Simulation summary

[MS2] yttrium chromate(V) [I41/amd, tetragonal]: spin moment of Cr = 0.76 μB
[BEEF-vdW] A15 Cr3Ga [Pm-3n]: spin moment of Cr = 0.00 μB